DFT-r2SCAN predicts that HgCo(SeCN)₄ in I4̄ has a volume of the conventional unit cell of 619.1 Å³, a number of formula units Z of 2 and a volume per atom of 22.11 Å³. DFT-PBEsol gives Th₃C₂N in P3̄m1 a volume of the conventional unit cell of 109.0 Å³ and a number of atoms in the cell of 6.